[r2SCAN+D3(BJ)] α-arsenic, [11-20] axis strained uniaxially by +1.5%: theoretical band gap = 0.00 eV; vs experiment: unstrained As (grey amorphous): band gap 1.2 eV (300 K)
[r2SCAN with HSE06's shift] (HfO2)0.637(SiO2)0.264(La2O3)0.099 glass (remark: a learned potential made the glass): theoretical Tauc gap = 5.788 eV, refractive index at 633 nm = 1.947